Simulation summary

[r2SCAN meta-GGA] AuAlS2 (P2/c): electron effective mass m* = 0.30 m0
[r²SCAN+D3(BJ)] ordered Hf0.75Zr0.25S2 (R-3m): electron effective mass m* = 0.47 m0
[r²SCAN+U+rVV10] TiGe2F8 (C2/m): electron effective mass m* = 16.00 m0
[r²SCAN+rVV10] Fr3Rb2AuSb2 (R-3m): electron effective mass m* = 0.18 m0
[r2SCAN meta-GGA] TiGeO4 (I41/a) (remark: doubtful): electron effective mass m* = 3.21 m0
[AM05] CdPb3SeTe3 (R3m): electron effective mass m* = 0.19 m0
[r²SCAN+rVV10] K4ScPu3S8 (R-3m): electron effective mass m* = 8.80 m0
[r2SCAN meta-GGA] Sb3PoO9 (Cmcm): electron effective mass m* = 3.40 m0
[N12] ScCuSSe (C2/m): electron effective mass m* = 0.77 m0
[DFT (PBEsol)] Cd3ZnTe2Se2 (Cm), P1 ordered phase, 50% dissimilar pairs: electron effective mass m* = 0.05 m0
[r²SCAN+U] SmMnTeO6 (Cc): electron effective mass m* = 7.40 m0
[r2SCAN meta-GGA] Y6TaO12 (R-3): electron effective mass m* = 6.50 m0
[r2SCAN meta-GGA] Pb2(SeO4)F2 (C2/c): electron effective mass m* = 1.10 m0
[r2SCAN meta-GGA] NaMgAlH6 (P42nm): electron effective mass m* = 0.41 m0
[r2SCAN meta-GGA] Ca2GaIrO6 (P21/c): electron effective mass m* = 7.90 m0
[MS-PBEl] GaVO4 (I41/amd) (remark: doubtful): electron effective mass m* = 1.66 m0